DFT-r2SCAN run on Na2PtC2 (space group P-3m1), at 600 K finished: median speed (heat carriers along the worst direction) = 1.3 km/s, median lifetime (heat carriers along the worst direction) = 7.5 ps
OFR2 run on PdNi5Se8 (space group I-4m2), neutral selenium-site vacancy (next to 4 Ni), 28-atom cell, from the pure elements (remark: doubtful: it includes the strain energy of another functional's geometry) finished: formation energy = 1.90 eV
DFT-HSE06 run on La8GaAl7O24 (space group Pm-3m) finished: electronic permittivity = 4.25, refractive index = 2.06, birefringence = 0.000, reflectance below the gap = 0.120, electronic polarisability = 54.4 Å³ per formula unit
r²SCAN with HSE06 band edges run on MgO, sodium incorporated on the magnesium sublattice, in the growth that favours it most (remark: further charges may be stable) finished: formation energy with Fermi level at valence band top (charge 0) = 1.42 eV, formation energy with Fermi level at valence band top (charge -1) = 2.59 eV
SCAN+rVV10 run on Rb4OBrI (space group I4mm) finished: calculated smallest direct gap = 0.974 eV
r²SCAN+rVV10 run on Cu (111) covered by SrHg (110), coincidence cell 2 finished: work of separation = 2.02 J/m², shortest distance across = 2.59 Å, contact potential = -1.95 eV
HSEsol run on MnCoGe (space group Pnma), (010) face, 5.6 Å film finished: largest spin moment on one atom = 4.167 μB
HISS run on Co5Ni2, (001) slab, about 11 Å thick ({210} on the underlying cubic axes), with Fe for the outermost Co (remark: doubtful: the run may have ended in a false, metastable or unconverged electronic or spin state) finished: density of states within about 0.2 eV of the Fermi level = 0.121 states/eV per atom, spin polarisation near the Fermi level = 43.81 %, largest spin moment on one atom = 3.359 μB
DFT-r2SCAN run on HfMo2In2C2 (space group P63/mmc) finished: bulk modulus = 164 GPa
DFT-r2SCAN run on SrMgAu10 (space group Pmmm) finished: calculated band gap with spin-orbit coupling = 0.00 eV
rMS-RPBEl run on In5N3PAs (space group R3m) (remark: doubtful: it includes the strain energy of another functional's geometry) finished: formation energy = 0.24 eV per atom
RPA@r²SCAN run on LaNiCu2 (space group R3m) finished: formation energy = -0.17 eV per atom